Simulation summary

TcNb$_3$H$_8$ [Pm$\bar{3}$m] by PBEsol -> ξ$_{clean}$ 657 nm, electron–phonon coupling constant times mean square phonon energy 1393 meV², spread of SC gap Δ(k) over the FS 58 %, clean-limit London penetration depth 46 nm, logarithmically averaged phonon energy ħω_log 24.7 meV